| compound | space group | functional | remark | result |
|---|---|---|---|---|
| Sr3Rh(CN)3 | P6_3/m | r2SCAN | - | volume of the unit cell (20 atoms) 370.6 Å³; volume per atom 18.53 Å³ |
| 3R-MoTe2 | - | r2SCAN+rVV10 | - | volume of the unit cell (hexagonal axes) 232.4 Å³; number of atoms in the cell 9; volume per atom 25.82 Å³ |
| MgAg6Al | P-6m2 | r2SCAN | - | volume of the unit cell 135.8 Å³; number of atoms in the cell 8; volume per atom 16.98 Å³ |
| double perovskite Ba2ScSbO6 | - | N12 | - | volume of the unit cell (40 atoms) 542.7 Å³; volume per atom 13.57 Å³ |
| Mg2NbO3 | C2/m | PBEsol | doubtful: it relaxed to a cell whose proportions differ from the given one's by over 8% | volume of the unit cell (12 atoms) 118.4 Å³ |
| orthorhombic Cu2GeSe3 | Imm2 | rev-vdW-DF2 | - | volume of the unit cell (Z = 2) 269.7 Å³ |
| Nb3Ta3PtAl | R3 | r2SCAN | - | volume of the unit cell (hexagonal axes) 415.3 Å³; number of atoms in the cell 24 |
| HgZnSSe | P63mc | vdW-DF-C09 | - | volume of the unit cell (8 atoms) 195.5 Å³ |